Calculated properties

Crystal & Symmetry & Theory & Result \\
\hline
BaFScSi & No. 129 & SCAN+rVV10 & unit cell volume (Z = 2) 197.9 Å³ \\
ordered AlP$_{0.875}$As$_{0.125}$ & No. 8 & GFN1-xTB (tight binding) & cell volume V 728.2 Å³; number of atoms in the cell 32; volume per atom 22.76 Å³ \\